Simulation summary

- FeCo4Ga3 (space group R-3m): r2SCAN stiffness coefficient c11 316 GPa, stiffness coefficient c12 103 GPa, stiffness coefficient c13 110 GPa, stiffness coefficient c33 313 GPa, stiffness coefficient c44 66.1 GPa, stiffness coefficient c14 -45.8 GPa
- SnNbP2O8 (space group C2/m, #12): r2SCAN stiffness coefficient c44 54.3 GPa, stiffness coefficient c55 35.3 GPa, stiffness coefficient c66 37.0 GPa, stiffness coefficient c15 -21.8 GPa, stiffness coefficient c25 -29.0 GPa, stiffness coefficient c35 -15.4 GPa